First-principles data

SnNi2Y2 (Immm) by r2SCAN => volume of the conventional unit cell 198.4 Å³, number of formula units Z 2
antifluorite Na2S (Fm-3m) by PET-OMAD-S (machine-learned potential) => volume of the conventional unit cell (Z = 4) 275.5 Å³
RhInSrO4 (P21/m) by r2SCAN => volume of the conventional unit cell (Z = 4) 401.5 Å³
NiMgBO4 (Pnma) by HSE06 => volume of the conventional unit cell 247.0 Å³, number of atoms in the cell 28, volume per atom 8.820 Å³
GaInHgTe4 (Ama2) by PBEsol => volume of the conventional unit cell (28 atoms) 919.6 Å³
HgLi (Fm-3m) by r2SCAN => volume of the conventional unit cell 164.9 Å³, number of atoms in the cell 8
ZnNaP (Pnma) by r2SCAN => volume of the conventional unit cell 210.1 Å³, number of atoms in the cell 12
Y2In3N5 (P31m) by r2SCAN => volume of the conventional unit cell 1100 Å³, number of atoms in the cell 70
AgS (F-43m) by PBE => volume of the conventional unit cell (8 atoms) 184.7 Å³, volume per atom 23.08 Å³
Ac2SeF4 (P4mm) by r2SCANh => volume of the conventional unit cell 146.0 Å³, number of atoms in the cell 7
TiGeSi (Fdd2) by PET-OMAD-S (machine-learned potential) => volume of the conventional unit cell (Z = 8) 350.8 Å³
CrW2HfN2 (P4mm) by r2SCAN => volume of the conventional unit cell 71.00 Å³, number of atoms in the cell 6